{"formula": "Ca3IrAl3Si2", "sg": "No. 189", "xc": "DFT (r2SCAN)", "interband ε2 (3 eV)": 12, "interband ε2 (5 eV)": 7.3}